When BaPr2In2O7 (space group P42/mnm) (T/K = 300) is calculated with r²SCAN, the κL is 2.8 W m-1 K-1, the lattice thermal conductivity κl in the absence of isotopic disorder is 2.9 W m-1 K-1, the phonon thermal conductivity κph in grains of size 100 nm is 2.2 W m-1 K-1, the lattice thermal diffusivity αL is 1.2 mm²/s, the isochoric heat capacity per unit volume is 2.31 MJ/(m³ K) and the anharmonic phonon line width in % of frequency (heat-capacity-weighted average) is 3.6.